{"formula": "GeLiLuNi", "sg": "F-43m, No. 216", "xc": "HSE06", "unit cell volume (16 atoms) [Å³]": 237.6}
{"formula": "IrNi3Ru5", "sg": "P31m, No. 157", "xc": "AM05", "unit cell volume (Z = 1) [Å³]": 112.7, "volume per atom [Å³]": 12.52}
{"formula": "Hg3AsS4Br", "sg": "P63mc", "xc": "revPBE", "remark": "it relaxed far from the starting structure", "unit cell volume (18 atoms) [Å³]": 720.0}
{"formula": "TaCoPtAl5", "sg": "Pmm2", "xc": "AM05", "unit cell volume [Å³]": 114.4, "number of formula units Z": 1}
{"formula": "AlGa3La2Zn4", "sg": "C222, No. 21", "xc": "PBEsol", "unit cell volume [Å³]": 380.7, "number of formula units Z": 2, "volume per atom [Å³]": 19.03}
{"formula": "PdRb4", "sg": "P-3m1, No. 164", "xc": "r²SCAN", "unit cell volume [Å³]": 678.4, "number of atoms in the cell": 10}
{"formula": "AtB12H12Rb3", "sg": "R-3m, No. 166", "xc": "r²SCAN", "unit cell volume (hexagonal axes) [Å³]": 1105, "number of atoms in the cell": 84}
{"formula": "CsLi2Mg2O4Rb", "sg": "Cm, No. 8", "xc": "PBEsol", "unit cell volume [Å³]": 288.7, "number of atoms in the cell": 20}
{"formula": "Cu3Si", "sg": "P63/mmc, No. 194", "xc": "PET-MAD-S 1.6 (machine-learned potential)", "unit cell volume [Å³]": 93.15, "number of atoms in the cell": 8, "volume per atom [Å³]": 11.64}
{"formula": "rutile O2Ti", "sg": "P42/mnm, No. 136", "xc": "LDA", "unit cell volume (Z = 2) [Å³]": 60.68}
{"formula": "ZrNb3C3", "sg": "R3m", "xc": "MS0", "unit cell volume (hexagonal axes, 21 atoms) [Å³]": 271.4, "volume per atom [Å³]": 12.92}
{"formula": "wurtzite AlN", "xc": "r²SCAN+SOC", "unit cell volume [Å³]": 41.61, "number of atoms in the cell": 4}